Calculated properties

Crystal  Symmetry  Theory  Result
trigonal Nb3V9Au6C8  P31m  r²SCAN  unit cell volume 324.5 Å³; number of formula units Z 1
Ca4Cu3NiSi8  C2/m  HSE06  volume of the unit cell 582.8 Å³; number of atoms in the cell 32
monoclinic Ti2OSe2  P21/m  r²SCAN+rVV10  unit cell volume (Z = 2) 181.1 Å³
orthorhombic MnRuO3  Pnma  r²SCAN+U  unit cell volume 208.0 Å³; number of formula units Z 4
cubic CaAg2In  Fm-3m  r²SCAN  unit-cell volume 343.2 Å³; number of atoms in the cell 16
ZrPdSn  P63/mmc  r²SCANh  conventional cell volume (6 atoms) 115.1 Å³
α-tungsten disilicide  -  BEEF-vdW  conventional cell volume (6 atoms) 81.60 Å³
trigonal ZrSnSe2Te2  P3m1  rVV10  conventional cell volume (Z = 1) 177.9 Å³
KLiWS4  P21/m  r²SCAN+rVV10  cell volume V 353.9 Å³; number of formula units Z 2; volume per atom 25.28 Å³
cubic Na3LaO3  Pm-3m  r²SCAN+rVV10  unit-cell volume 114.2 Å³; number of atoms in the cell 7; volume per atom 16.32 Å³
rock-salt lanthanum monoselenide  -  r²SCAN+D3  cell volume (8 atoms) 224.1 Å³
hexagonal TiTa2Nb2S8  P-6m2  r²SCAN  unit cell volume 474.8 Å³; number of atoms in the cell 26